First-principles data

DFT-r2SCAN predicts that CuVTe$_{2}$ (copper vanadium telluride) (P2$_{1}$/m) has a unit cell volume (8 atoms) of 184.3 Å³.
r2SCAN+U gives tungsten(V) oxide (W$_{2}$O$_{5}$) (C2/c) a unit cell volume of 329.6 Å³, a number of atoms in the cell of 28 and a volume per atom of 11.77 Å³.
DFT-r2SCAN gives MnNi$_{5}$Ga$_{6}$ intermetallic (Immm) (remark: not the ground state; doubtful: it relaxed to a cell whose proportions differ from the given one's by over 8%) a unit cell volume of 295.4 Å³ and a number of atoms in the cell of 24.
DFT-PBEsol predicts that AlIn$_{3}$P$_{2}$As$_{2}$ (Cm) has a unit cell volume of 406.0 Å³ and a number of atoms in the cell of 16.
DFT-r2SCAN gives TlInS2 (I-4m2) a unit cell volume (8 atoms) of 210.7 Å³.
PET-OMAD-S+D3(BJ) (machine-learned potential) predicts that In$_{5}$GaSe$_{6}$ (indium gallium selenide) (Cm) has a unit cell volume (Z = 2) of 637.4 Å³.
DFT-PBEsol gives Ti$_{3}$MnCr$_{4}$ intermetallic (Im$\bar{3}$m) a unit cell volume (Z = 2) of 200.7 Å³.
DFT-r2SCAN gives Nb$_{4}$IrRhAl$_{6}$ intermetallic (P$\bar{3}$m1) a unit cell volume of 184.8 Å³ and a number of atoms in the cell of 12.
DFT-r2SCAN gives ZrTiCN (P4/mmm) a unit cell volume (Z = 1) of 45.58 Å³ and a volume per atom of 11.39 Å³.
DFT-r2SCAN gives diamond-cubic Ge (Fd-3m) a unit cell volume of 182.8 Å³ and a number of atoms in the cell of 8.
PET-MAD-S 1.6+D3(BJ) (machine-learned potential) gives calcium monoselenide (CaSe) (R$\bar{3}$m) a unit cell volume (hexagonal axes, Z = 6) of 446.9 Å³.
r2SCAN+D3(BJ) predicts that AlInN$_{2}$ (aluminum indium nitride) (P$\bar{4}$m2) has a unit cell volume of 50.67 Å³, a number of formula units Z of 1 and a volume per atom of 12.67 Å³.
DFT (LDA) predicts that Na$_{2}$BrI (P4/mmm) has a unit cell volume of 111.1 Å³ and a number of atoms in the cell of 4.
PET-OMAD-S (machine-learned potential) predicts that Sc3AlIn2N6 (C2/m) has a unit cell volume (24 atoms) of 268.8 Å³.
r2SCAN+rVV10 predicts that In$_{2}$Mg$_{2}$SeS$_{4}$ (P$\bar{3}$m1) has a unit cell volume (9 atoms) of 206.3 Å³.
DFT-HSE06 gives Mn2PtNi9 (P-3m1) a unit cell volume (Z = 1) of 146.3 Å³ and a volume per atom of 12.19 Å³.
r2SCAN0 gives NaRb$_{2}$BF$_{6}$ (Fm$\bar{3}$m) a unit cell volume (Z = 4) of 508.4 Å³.
DFT-r2SCAN predicts that Pr2ScPt2 (R-3) has a unit cell volume (hexagonal axes) of 1116 Å³, a number of atoms in the cell of 45 and a volume per atom of 24.81 Å³.
r2SCAN+rVV10 predicts that LaI$_{5}$ (lanthanum iodide) (P2$_{1}$2$_{1}$2) has a unit cell volume (Z = 2) of 500.3 Å³.
r2SCAN+rVV10 gives ZnTl$_{2}$GeCl$_{6}$ (R$\bar{3}$) a unit cell volume (hexagonal axes, Z = 3) of 754.2 Å³.
DFT-PBEsol gives Fe$_{8}$Si (iron silicide) (I4/mmm) (remark: doubtful) a unit cell volume (18 atoms) of 182.6 Å³.
HSEsol gives La2ZnO4 (Pnma) a unit cell volume of 469.8 Å³, a number of formula units Z of 4 and a volume per atom of 16.78 Å³.
rev-vdW-DF2 predicts that RhSb$_{3}$Se$_{3}$S$_{5}$ (Cm) has a unit cell volume of 557.5 Å³ and a number of atoms in the cell of 24.
DFT (LDA) predicts that TaNbN$_{2}$ (tantalum niobium nitride) (P3m1) has a unit cell volume of 50.58 Å³ and a number of atoms in the cell of 4.